Computed values

When β-Ta2H (space group C222) is calculated with HSE06 hybrid DFT, the volume is 12.9 A^3/atom. We ran r2SCAN meta-GGA on Y3IrO6 (space group R-3) (at 300 K) and found that its κ_ph ∥ a is 9.5 W/m-K, its phonon thermal conductivity along b is 9.5 W/m-K and its lattice part of the thermal conductivity along c is 6.5 W/m-K. When Mg₂LaCu (space group #216) is calculated with vdW-DF2 (remark: doubtful: it includes the strain energy of another functional's geometry), the formation energy per atom is -0.12 eV/atom. We ran r²SCAN with HSE06 band edges on the LaZn/ZnO(101̄0) metal-semiconductor junction (remark: this method failed its lab check) and found that its n-type SBH is -0.17 eV and its p-type SBH is 2.67 eV.